With DFT-r2SCAN, we obtain for L21 HfPd$_2$Sn a volume of the conventional unit cell of 282.2 Å³ and a number of formula units Z of 4. With DFT (LDA), we obtain for cubic ordered Hf$_{0.75}$Zr$_{0.25}$CoNiIn (space group P$\bar{4}$3m, no. 215) (remark: doubtful) a volume of the conventional unit cell (16 atoms) of 229.5 Å³.